Formula & Symmetry & Case & Functional & Calculated band-gap energy (incl. SOC) [eV] & Calculated minimum of E$_{c}$(k) − E$_{v}$(k) over the k-points evaluated [eV] & Calculated bowing constant of the band gap [eV] \\
\hline
Al0.631Ga0.369P & F-43m & random alloy & hybrid DFT (HSE06) & 2.25 & 3.51 & 0.07 \\